First-principles data

compound & symmetry & functional & result \\
\hline
rhombohedral BiRhF6 & R-3, No. 148 & PBEsol & unit cell volume (hexagonal axes, 24 atoms) 355.3 Å³ \\
GaAlO3 & R32 & SevenNet-l3i5 (machine-learned potential) & volume of the conventional unit cell (hexagonal axes) 281.5 Å³; number of formula units Z 6 \\
Ga2AlB2N5 & R3m & LAK & cell volume (hexagonal axes) 276.5 Å³; number of formula units Z 3 \\
cubic Ti3Mn4Al & Im-3m, No. 229 & PBEsol & unit cell volume (16 atoms) 203.8 Å³ \\
tetragonal VPt2Zn & P4/mmm, No. 123 & r2SCAN & unit cell volume (Z = 1) 56.40 Å³ \\
Er2Cu2Pb & Cmmm & r2SCAN & volume of the unit cell 210.5 Å³; number of atoms in the cell 10 \\
NaBiTi2O6 & Pmc21 & r2SCAN & cell volume V 232.0 Å³; number of formula units Z 2 \\
orthorhombic ordered Ba0.5Sr0.5 & Cmmm, No. 65 & r²SCAN+D3(BJ) & unit cell volume 234.1 Å³; number of atoms in the cell 4 \\
rock-salt YS & Fm-3m, No. 225 & PBEsol & conventional cell volume 162.6 Å³; number of formula units Z 4 \\
hexagonal SrFeO(BO3) & P-6, No. 174 & r²SCAN+U & cell volume 84.49 Å³; number of atoms in the cell 7 \\
orthorhombic MgZn2O3 & Cmc21, No. 36 & rigid-ion Morse (force field) & unit cell volume 282.6 Å³; number of formula units Z 4 \\
Ag & - & GFN1-xTB (tight binding) & cell volume V (4 atoms) 75.65 Å³ \\
TaNi2Si2 & Fmmm & r2SCAN & unit-cell volume 253.0 Å³; number of formula units Z 4; volume per atom 12.65 Å³ \\
tetragonal Si2GeC & P-4m2, No. 115 & PBE & unit cell volume (4 atoms) 61.33 Å³; volume per atom 15.33 Å³ \\
MgCu5S6 & Cm & PET-OMat-S (machine-learned potential) & unit cell volume (Z = 2) 443.8 Å³ \\
anatase TiO2 & I41/amd & PBEsol & volume of the unit cell (12 atoms) 135.8 Å³ \\